Simulation summary

With DFT (r2SCAN), we obtain for Hf2TiPt9 in No. 123 a shear elastic modulus of 119 GPa, a Young's modulus of elasticity of 309 GPa, a Poisson ratio of 0.30, a density of 19 g cm⁻³, a bulk modulus −V(∂P/∂V) of 253 GPa and a universal anisotropy of 0.19.
With DFT (r2SCAN), we obtain for Y2MgS3 in No. 164 a shear elastic modulus of 48.1 GPa, a Young's modulus of elasticity of 122 GPa, a Poisson ratio of 0.27, a density of 4.10 g cm⁻³, a bulk modulus −V(∂P/∂V) of 87.9 GPa and a universal anisotropy of 0.53.
Calculations on HfRhIrGa in No. 119 with DFT (r2SCAN) yield a shear elastic modulus of 92.3 GPa, a Young's modulus of elasticity of 243 GPa, a Poisson ratio of 0.32, a density of 14.6 g cm⁻³, a bulk modulus −V(∂P/∂V) of 221 GPa and a universal anisotropy of 0.54.
With DFT (r2SCAN), we obtain for Sn3(PO4)F3 in No. 146 a shear elastic modulus of 14.3 GPa, a Young's modulus of elasticity of 33.9 GPa, a Poisson ratio of 0.19, a density of 4.41 g cm⁻³, a bulk modulus −V(∂P/∂V) of 17.2 GPa and a universal anisotropy of 1.2.
With DFT (r2SCAN), we obtain for HfMnB4 in P6/mmm a shear elastic modulus of 204 GPa, a Young's modulus of elasticity of 471 GPa, a Poisson ratio of 0.16, a density of 8.64 g cm⁻³, a bulk modulus −V(∂P/∂V) of 223 GPa and a universal anisotropy of 0.32.
With DFT (r2SCAN), we obtain for Sn2O(PO4)2 in No. 12 a shear elastic modulus of 59 GPa and a Young's modulus of elasticity of 148 GPa.
Calculations on calcium-ferrite-type CaGa2O4 in No. 62 with DFT (r2SCAN) yield a shear elastic modulus of 103 GPa, a Young's modulus of elasticity of 261 GPa, a Poisson ratio of 0.27, a density of 5.63 g cm⁻³, a bulk modulus −V(∂P/∂V) of 189 GPa and a universal anisotropy of 0.07.
Calculations on BaZn3P3 in No. 223 with DFT (r2SCAN) yield a shear elastic modulus of 13.2 GPa, a Young's modulus of elasticity of 37.2 GPa, a Poisson ratio of 0.41, a density of 4.72 g cm⁻³, a bulk modulus −V(∂P/∂V) of 67.9 GPa and a universal anisotropy of 1.1.
Calculations on HfTaFe4 in No. 216 with DFT (r2SCAN) yield a shear elastic modulus of 104 GPa, a Young's modulus of elasticity of 260 GPa, a Poisson ratio of 0.26, a density of 11.6 g cm⁻³, a bulk modulus −V(∂P/∂V) of 178 GPa and a universal anisotropy of 0.08.
Calculations on WCo2Ru in No. 123 with DFT (r2SCAN) yield a shear elastic modulus of 150 GPa, a Young's modulus of elasticity of 374 GPa, a Poisson ratio of 0.25, a density of 13.4 g cm⁻³, a bulk modulus −V(∂P/∂V) of 244 GPa and a universal anisotropy of 0.67.
Calculations on Mg8ZnGa2 in No. 12 with DFT (r2SCAN) yield a shear elastic modulus of 20.3 GPa, a Young's modulus of elasticity of 53.1 GPa, a Poisson ratio of 0.31, a density of 2.98 g cm⁻³, a bulk modulus −V(∂P/∂V) of 46.1 GPa and a universal anisotropy of 1.1.
Calculations on HfNb2Au6 in No. 166 with DFT (r2SCAN) yield a shear elastic modulus of 60.0 GPa, a Young's modulus of elasticity of 162 GPa, a Poisson ratio of 0.35, a density of 16.2 g cm⁻³, a bulk modulus −V(∂P/∂V) of 177 GPa and a universal anisotropy of 1.0.
Calculations on SbSe2 in C2/m with DFT (r2SCAN) yield a shear elastic modulus of 10 GPa and a Young's modulus of elasticity of 27 GPa.
With r2SCAN+rVV10, we obtain for Rb3GeS3 in No. 12 a shear elastic modulus of 13.3 GPa, a Young's modulus of elasticity of 33.5 GPa, a Poisson ratio of 0.26, a density of 3.30 g cm⁻³, a bulk modulus −V(∂P/∂V) of 22.7 GPa and a universal anisotropy of 0.53.
In experiments on LaH3 (Fm-3m), the density is 5.26 g/cm³ and the bulk modulus is 90 GPa. With DFT (r2SCAN), we obtain for lanthanum(III) hydride (LaH3) in No. 225 a shear elastic modulus of 33.1 GPa, a Young's modulus of elasticity of 87.4 GPa, a Poisson ratio of 0.32, a density of 5.45 g cm⁻³, a bulk modulus −V(∂P/∂V) of 81.2 GPa and a universal anisotropy of 16.
With DFT (r2SCAN), we obtain for dysprosium orthoborate (DyBO3) in No. 15 a shear elastic modulus of 106 GPa and a Young's modulus of elasticity of 266 GPa.
With r2SCAN+rVV10, we obtain for C14H8CuF4N4O4 in No. 2 a shear elastic modulus of 8.4 GPa, a Young's modulus of elasticity of 21.8 GPa, a Poisson ratio of 0.29, a density of 2.01 g cm⁻³, a bulk modulus −V(∂P/∂V) of 13.5 GPa and a universal anisotropy of 9.8.
With r2SCAN+rVV10, we obtain for HgZnSe2 in Pmn21 a shear elastic modulus of 18.9 GPa, a Young's modulus of elasticity of 51.2 GPa, a Poisson ratio of 0.35, a density of 6.91 g cm⁻³, a bulk modulus −V(∂P/∂V) of 58.6 GPa and a universal anisotropy of 0.32.
In the lab, Mn3Ga (tetragonal, I4/mmm) shows a density of 7184 kg/m³ (300 K, from X-ray cell). Calculations on Mn3Ga in No. 225 with DFT (r2SCAN) yield a shear elastic modulus of 41.6 GPa, a Young's modulus of elasticity of 109 GPa, a Poisson ratio of 0.31, a density of 6.67 g cm⁻³, a bulk modulus −V(∂P/∂V) of 93.0 GPa and a universal anisotropy of 7.4.
With DFT (r2SCAN), we obtain for ScHf2Pd4Si4 in No. 71 a shear elastic modulus of 84.9 GPa, a Young's modulus of elasticity of 218 GPa, a Poisson ratio of 0.28, a density of 8.83 g cm⁻³, a bulk modulus −V(∂P/∂V) of 168 GPa and a universal anisotropy of 0.07.
With DFT (r2SCAN), we obtain for La6AgAu in No. 139 a shear elastic modulus of 20.2 GPa, a Young's modulus of elasticity of 51.4 GPa, a Poisson ratio of 0.28, a density of 7.19 g cm⁻³, a bulk modulus −V(∂P/∂V) of 38.1 GPa and a universal anisotropy of 0.48.
Calculations on CaZr2Pd3 in No. 123 with DFT (r2SCAN) yield a shear elastic modulus of 30.8 GPa, a Young's modulus of elasticity of 83.3 GPa, a Poisson ratio of 0.35, a density of 7.44 g cm⁻³, a bulk modulus −V(∂P/∂V) of 94.4 GPa and a universal anisotropy of 0.50.
With DFT (r2SCAN), we obtain for YTa2N4 in Cmcm a shear elastic modulus of 165 GPa and a Young's modulus of elasticity of 410 GPa.
Calculations on ScTaNb2C4 in No. 10 with DFT (r2SCAN) yield a shear elastic modulus of 209 GPa, a Young's modulus of elasticity of 504 GPa, a Poisson ratio of 0.20, a density of 8.37 g cm⁻³, a bulk modulus −V(∂P/∂V) of 283 GPa and a universal anisotropy of 0.09.
Calculations on AgMgGaTe3 in Cm with r2SCAN+rVV10 yield a shear elastic modulus of 14.1 GPa, a Young's modulus of elasticity of 38.3 GPa, a Poisson ratio of 0.36, a density of 5.17 g cm⁻³, a bulk modulus −V(∂P/∂V) of 44.2 GPa and a universal anisotropy of 1.1.
With DFT (r2SCAN), we obtain for Ti3NbC2P2 in No. 156 a shear elastic modulus of 140 GPa, a Young's modulus of elasticity of 342 GPa, a Poisson ratio of 0.22, a density of 5.21 g cm⁻³, a bulk modulus −V(∂P/∂V) of 205 GPa and a universal anisotropy of 0.34.
With DFT (r2SCAN), we obtain for Tm5AsS4 in No. 71 a shear elastic modulus of 56 GPa and a Young's modulus of elasticity of 142 GPa.
Calculations on CaZrTeO6 in No. 149 with DFT (r2SCAN) yield a shear elastic modulus of 50 GPa and a Young's modulus of elasticity of 129 GPa.
With r2SCAN+U, we obtain for WMoF6 in No. 148 a shear elastic modulus of 16.1 GPa, a Young's modulus of elasticity of 40.1 GPa, a Poisson ratio of 0.24, a density of 5.75 g cm⁻³, a bulk modulus −V(∂P/∂V) of 23.1 GPa and a universal anisotropy of 7.3.
Calculations on BaPdO3 in No. 185 with DFT (r2SCAN) yield a shear elastic modulus of 38.2 GPa, a Young's modulus of elasticity of 98.2 GPa, a Poisson ratio of 0.29, a density of 6.44 g cm⁻³, a bulk modulus −V(∂P/∂V) of 75.2 GPa and a universal anisotropy of 0.76.
With r2SCAN+rVV10, we obtain for silver aluminum ditelluride (AgAlTe2) in No. 31 a shear elastic modulus of 15.0 GPa, a Young's modulus of elasticity of 40.5 GPa, a Poisson ratio of 0.35, a density of 5.31 g cm⁻³, a bulk modulus −V(∂P/∂V) of 44.7 GPa and a universal anisotropy of 0.78.
Calculations on SrNiGeSi2 in No. 107 with DFT (r2SCAN) yield a shear elastic modulus of 56.9 GPa, a Young's modulus of elasticity of 141 GPa, a Poisson ratio of 0.24, a density of 5.17 g cm⁻³, a bulk modulus −V(∂P/∂V) of 90.5 GPa and a universal anisotropy of 0.07.